Calculations on Zn(NH3)CO3 in Pna21, No. 33 with r2SCAN+rVV10 and r2SCAN yield an elastic tensor component C44 of 17.2 GPa, an elastic tensor component C55 of 12.3 GPa and an elastic tensor component C66 of 6.0 GPa.
With r2SCAN, we obtain for Ti2MoSi6 in C222, No. 21 an elastic tensor component C11 of 364 GPa, an elastic tensor component C12 of 61.5 GPa, an elastic tensor component C13 of 66.6 GPa, an elastic tensor component C22 of 357 GPa, an elastic tensor component C23 of 62.5 GPa and an elastic tensor component C33 of 457 GPa.
Calculations on SrIn2(P2O7)2 in C2/c, No. 15 with r2SCAN yield an elastic tensor component C11 of 184 GPa, an elastic tensor component C12 of 55.4 GPa, an elastic tensor component C13 of 57.6 GPa, an elastic tensor component C22 of 105 GPa, an elastic tensor component C23 of 61.5 GPa and an elastic tensor component C33 of 147 GPa.
Calculations on C5H11CoNO7S in P21, No. 4 with r2SCAN+rVV10 and HSE06 yield an elastic tensor component C11 of 46.0 GPa, an elastic tensor component C12 of 19.1 GPa, an elastic tensor component C13 of 22.5 GPa, an elastic tensor component C22 of 37.7 GPa, an elastic tensor component C23 of 17.0 GPa and an elastic tensor component C33 of 49.9 GPa.